{"compound": "STa₂", "space_group": "P4/nmm", "system": "atomically thin sheet, 1 ML", "method": "rVV10", "cleavage energy [J/m2]": 0.70}